{"formula": "BaLa2Ni9", "sg": "R-3m, rhombohedral", "xc": "r²SCAN", "Fermi-level density of states [per eV per atom]": 0.61}
{"formula": "CsNbS4Tl2", "sg": "I-42m, tetragonal", "xc": "r2SCAN+rVV10", "S 3p electron count per atom (filled states)": 4.6, "occupied S 3p band center relative to the valence band maximum [eV]": -1.51}
{"formula": "ordered CaSe0.5S0.5", "sg": "R-3m, rhombohedral", "case": "free carriers (electrons)", "xc": "r2SCAN+SOC", "S (300 K, doping 1e+18 cm⁻³) [μV K⁻¹]": -500, "S (300 K, doping 1e+19 cm⁻³) [μV K⁻¹]": -304, "S (300 K, doping 1e+20 cm⁻³) [μV K⁻¹]": -128, "S (300 K, doping 1e+21 cm⁻³) [μV K⁻¹]": -33}
{"formula": "a-SiO2-Li2O (molar ratio 94.7:5.3)", "xc": "r2SCAN+rVV10", "remark": "a learned potential made the glass; this method failed its lab check; its conductivities tend to be low", "600 K thermal conductivity by the Allen-Feldman (AF) method [W m⁻¹ K⁻¹]": 1.20}
{"formula": "BaGdCo2O5", "sg": "P4/mmm", "xc": "HSE", "magnitude of the largest Gd magnetic moment within atomic spheres [Bohr magnetons]": 6.91, "magnitude of the largest Co magnetic moment within atomic spheres [Bohr magnetons]": 2.24}
{"formula": "AgF11Te2", "sg": "Ima2, orthorhombic", "xc": "HSE", "theoretical energy gap [eV]": 2.74}
{"formula": "Cl4Cs2F2Pt", "sg": "I4/mmm, tetragonal", "xc": "HSE", "theoretical E_g (direct) [eV]": 3.20, "theoretical SOC-corrected band gap [eV]": 3.13, "theoretical smallest direct gap including spin–orbit coupling (SOC) [eV]": 3.13}
{"formula": "SrPtSb", "sg": "P-6m2", "xc": "r2SCAN+rVV10", "per-axis rms displacement of Sr atoms from equilibrium at 298 K [Å]": 0.109, "per-axis rms displacement of Pt atoms from equilibrium at 298 K [Å]": 0.100, "per-axis rms displacement of Sb atoms from equilibrium at 298 K [Å]": 0.102}
{"formula": "MoNb2Ti", "sg": "Immm, orthorhombic", "xc": "r²SCAN", "bulk modulus K [GPa]": 173}
{"formula": "CaGa2Te4", "sg": "I422, tetragonal", "xc": "r2SCAN and r2SCAN+rVV10", "static dielectric constant": 16.6}
{"formula": "Na4(O2)F5", "sg": "C2/m", "xc": "r²SCAN", "average Bader volume per Na atom [Å^3]": 8.1, "average Bader volume per O atom [Å^3]": 10.7, "average Bader volume per F atom [Å^3]": 16.2}
{"formula": "AsCrO6V(100)", "sg": "P4_2nm, tetragonal", "case": "terminated by 3 O over CrVAs, from the bulk band edges", "xc": "r2SCAN+U", "surface electron affinity χ [eV]": 6.02}
{"formula": "Sc2TiRh3", "sg": "P4/mmm", "xc": "r²SCAN", "near-Fermi-level density of states (DOS, window half-width ≈ 0.2 eV) [states/eV per atom]": 0.676, "ħω_p (directional average) [eV]": 4.426, "ab-plane unscreened plasma frequency [eV]": 3.906, "intraband plasma frequency ω_p (E ∥ c) [eV]": 5.316, "orientation-averaged ρλ product [10⁻¹⁶ Ω m²]": 10.99, "basal-plane ρλ [10⁻¹⁶ Ω m²]": 13.10}
{"formula": "N3NbSc2", "sg": "Pnma, orthorhombic", "xc": "HSE", "theoretical energy gap [eV]": 0.00}
{"formula": "MoNpO6Tl", "sg": "P-31c, trigonal", "xc": "r²SCAN", "E_f [eV/atom]": -2.29}
{"formula": "MnCo2Ge", "sg": "Fm-3m", "measured": "saturation moment per atom = 1.23 μB (Heusler)", "xc": "GGA-PBEsol", "total magnetic moment per atom [Bohr magnetons per atom]": 1.25}